Simulation summary

Calculations on Sr(NO2)2 (P1) with DFT (r2SCAN) yield a volume of the unit cell of 105.8 Å³ and a number of atoms in the cell of 7.
Calculations on WSSe (C2/m) with rev-vdW-DF2 yield a cell volume V of 470.1 Å³, a number of atoms in the cell of 24 and a volume per atom of 19.59 Å³.
With DFT-PBE, we obtain for MgSiN2 (Ima2) a unit cell volume of 191.6 Å³ and a number of atoms in the cell of 16.
With DFT (r2SCAN), we obtain for LaFeC2 (Cc) (remark: doubtful) a unit cell volume of 222.7 Å³ and a number of formula units Z of 4.
With hybrid DFT (HSE06), we obtain for spinel Mg2GeO4 a conventional cell volume of 561.0 Å³ and a number of formula units Z of 8.
Calculations on SrBi2O4 (R-3m) with DFT (LDA) yield a unit-cell volume (hexagonal axes, 21 atoms) of 387.1 Å³.
Calculations on Sc3PdGa5 (P-62m) with PET-OMat-S (machine-learned potential) yield a conventional cell volume (Z = 1) of 160.5 Å³.
Calculations on Ca4AuBi2 (R-3m) with r²SCAN+rVV10 yield a volume of the unit cell (hexagonal axes, 21 atoms) of 639.0 Å³.
With DFT (r2SCAN), we obtain for SrBiO2(NO3) (Cm) a conventional cell volume (32 atoms) of 479.7 Å³ and a volume per atom of 14.99 Å³.
With DFT (r2SCAN), we obtain for Bi6IrO12 (R-3) a unit-cell volume (hexagonal axes) of 864.7 Å³ and a number of formula units Z of 3.
Calculations on NaAlSnTe2Se2 (C2) with PET-OMat-S (machine-learned potential) yield a volume of the unit cell (14 atoms) of 483.2 Å³.
With DFT (r2SCAN), we obtain for Sc2ZrRh5Si2 (P4/mbm) a unit-cell volume (20 atoms) of 314.6 Å³.
Calculations on SnSiO4 (P2) with PET-OMat-S (machine-learned potential) yield a conventional cell volume (18 atoms) of 265.7 Å³.
With DFT (r2SCAN), we obtain for Sm2Ru3Si5 (P4/mnc) a unit-cell volume (40 atoms) of 658.8 Å³.
Calculations on CaSn2S3 (P-3m1) with DFT-PBEsol yield a cell volume of 141.9 Å³ and a number of atoms in the cell of 6.
Calculations on Cu2ThN2 (P-3m1) with DFT (r2SCAN) yield a volume of the unit cell of 66.10 Å³ and a number of formula units Z of 1.